ScCoRuAl (space group F-43m), Mössbauer signal from 99Ru nuclei by r2SCAN -> isomer shift against Ru metal (Ru) -0.23 mm/s, quadrupole coupling (Ru) -0.04 mm/s, field gradient Vzz (Ru) -0.53 ×10²¹ V/m², field gradient's asymmetry (Ru) 0.00
Sc8RuIr2 (space group C2/m), Mössbauer signal from 99Ru nuclei by r2SCAN -> isomer shift against Ru metal (Ru) 0.22 mm/s, quadrupole coupling (Ru) 0.48 mm/s, field gradient Vzz (Ru) 6.23 ×10²¹ V/m², field gradient's asymmetry (Ru) 0.80
NiRuRh (space group Imm2), 99Ru Mössbauer spectrum by r2SCAN -> isomer shift against Ru metal (Ru) -0.02 mm/s, quadrupole coupling (Ru) 0.14 mm/s, field gradient Vzz (Ru) 1.84 ×10²¹ V/m², field gradient's asymmetry (Ru) 0.98
CrRuRh6 (space group P4/mmm), Mössbauer signal from 99Ru nuclei by r2SCAN -> isomer shift against Ru metal (Ru) -0.06 mm/s, quadrupole coupling (Ru) 0.16 mm/s, field gradient Vzz (Ru) 2.11 ×10²¹ V/m², field gradient's asymmetry (Ru) 0.00
TiRuRhGa (space group F-43m), 99Ru Mössbauer spectrum by r2SCAN -> isomer shift against Ru metal (Ru) -0.42 mm/s, quadrupole coupling (Ru) 0.00 mm/s
Sc2RuAg2 (space group I4/mmm), Mössbauer signal from 99Ru nuclei by r2SCAN -> isomer shift against Ru metal (Ru) -0.10 mm/s, quadrupole coupling (Ru) 0.13 mm/s, field gradient Vzz (Ru) 1.65 ×10²¹ V/m², field gradient's asymmetry (Ru) 0.00
Sc2RuAl4Ge2 (space group I4/mmm), Mössbauer signal from 99Ru nuclei by r2SCAN -> isomer shift against Ru metal (Ru) -0.10 mm/s, quadrupole coupling (Ru) 0.09 mm/s, field gradient Vzz (Ru) 1.18 ×10²¹ V/m², field gradient's asymmetry (Ru) 0.00
NbRuPd2 (space group P4/mmm), Mössbauer signal from 99Ru nuclei by r2SCAN -> isomer shift against Ru metal (Ru) -0.18 mm/s, quadrupole coupling (Ru) -0.39 mm/s, field gradient Vzz (Ru) -5.02 ×10²¹ V/m², field gradient's asymmetry (Ru) 0.00
C10H17Cl5ORuS2 (space group P-1), 99Ru Mössbauer spectrum by r²SCAN+rVV10 -> isomer shift against Ru metal (Ru) -0.31 mm/s, quadrupole coupling (Ru) 0.25 mm/s, field gradient Vzz (Ru) 3.24 ×10²¹ V/m², field gradient's asymmetry (Ru) 0.89
Ti3MnRu2 (space group P4/mmm), Mössbauer signal from 99Ru nuclei by r2SCAN -> isomer shift against Ru metal (Ru) 0.05 mm/s, quadrupole coupling (Ru) 0.05 mm/s, field gradient Vzz (Ru) 0.71 ×10²¹ V/m², field gradient's asymmetry (Ru) 0.00
C20H8F12N2O8Ru2 (space group P-1), Mössbauer signal from 99Ru nuclei by r²SCAN+rVV10 -> isomer shift against Ru metal (Ru) -0.56 mm/s, quadrupole coupling (Ru) 0.55 mm/s, field gradient Vzz (Ru) 7.04 ×10²¹ V/m², field gradient's asymmetry (Ru) 0.20
V5Mn4Ru (space group P4/mmm), Mössbauer signal from 99Ru nuclei by r2SCAN -> isomer shift against Ru metal (Ru) 0.10 mm/s, quadrupole coupling (Ru) 0.20 mm/s, field gradient Vzz (Ru) 2.54 ×10²¹ V/m², field gradient's asymmetry (Ru) 0.00
Zr2RuSi2 (space group C2/m), Mössbauer signal from 99Ru nuclei by r2SCAN -> isomer shift against Ru metal (Ru) -0.20 mm/s, quadrupole coupling (Ru) 0.34 mm/s, field gradient Vzz (Ru) 4.41 ×10²¹ V/m², field gradient's asymmetry (Ru) 0.03
RuIr5Ga4 (space group P4/mmm), Mössbauer signal from 99Ru nuclei by r2SCAN -> isomer shift against Ru metal (Ru) -0.23 mm/s, quadrupole coupling (Ru) -0.43 mm/s, field gradient Vzz (Ru) -5.55 ×10²¹ V/m², field gradient's asymmetry (Ru) 0.00
RuRh2Pt2 (space group Immm), Mössbauer signal from 99Ru nuclei by r2SCAN -> isomer shift against Ru metal (Ru) -0.11 mm/s, quadrupole coupling (Ru) -0.08 mm/s, field gradient Vzz (Ru) -1.10 ×10²¹ V/m², field gradient's asymmetry (Ru) 0.06
LaCo2Ru (space group R-3m), Mössbauer signal from 99Ru nuclei by r2SCAN -> isomer shift against Ru metal (Ru) 0.13 mm/s, quadrupole coupling (Ru) 0.51 mm/s, field gradient Vzz (Ru) 6.58 ×10²¹ V/m², field gradient's asymmetry (Ru) 0.00
Ti6RuTe2 (space group P-62m), Mössbauer signal from 99Ru nuclei by r2SCAN -> isomer shift against Ru metal (Ru) 0.36 mm/s, quadrupole coupling (Ru) 1.42 mm/s, field gradient Vzz (Ru) 18.4 ×10²¹ V/m², field gradient's asymmetry (Ru) 0.00
La4RuCu (space group C2/c), Mössbauer signal from 99Ru nuclei by r2SCAN -> isomer shift against Ru metal (Ru) 0.10 mm/s, quadrupole coupling (Ru) 0.97 mm/s, field gradient Vzz (Ru) 12.5 ×10²¹ V/m², field gradient's asymmetry (Ru) 0.22
RuAsO4 (space group I4_1md), Mössbauer signal from 99Ru nuclei by r2SCAN -> isomer shift against Ru metal (Ru) -0.45 mm/s, quadrupole coupling (Ru) -0.91 mm/s, field gradient Vzz (Ru) -11.7 ×10²¹ V/m², field gradient's asymmetry (Ru) 0.74
CaLaRu2Si2 (space group P4mm), 99Ru Mössbauer spectrum by r2SCAN -> isomer shift against Ru metal (Ru) -0.29 mm/s, quadrupole coupling (Ru) 0.55 mm/s, field gradient Vzz (Ru) 7.09 ×10²¹ V/m², field gradient's asymmetry (Ru) 0.35
MoFe4Ru (space group F-43m), Mössbauer signal from 99Ru nuclei by r2SCAN -> isomer shift against Ru metal (Ru) -0.18 mm/s, quadrupole coupling (Ru) 0.00 mm/s
RuCu2Zn5 (space group I4/mmm), Mössbauer signal from 99Ru nuclei by r2SCAN -> isomer shift against Ru metal (Ru) -0.66 mm/s, quadrupole coupling (Ru) 0.08 mm/s, field gradient Vzz (Ru) 1.09 ×10²¹ V/m², field gradient's asymmetry (Ru) 0.00
SrAg2RuF8 (space group P2/m), 99Ru Mössbauer spectrum by r2SCAN -> isomer shift against Ru metal (Ru) -0.38 mm/s, quadrupole coupling (Ru) 1.34 mm/s, field gradient Vzz (Ru) 17.2 ×10²¹ V/m², field gradient's asymmetry (Ru) 0.32